DFT results

formula, symmetry, method, result
Cu4Au5Zn, P4/mmm, r²SCAN, absorption of a small sphere in water (400 to 700 nm) 29 μm²/μm³; absorption of a small sphere in water (700 to 1350 nm) 0.90 μm²/μm³
HfCoRhCu, Pmmm, r²SCAN, theoretical band gap with spin-orbit coupling 0.00 eV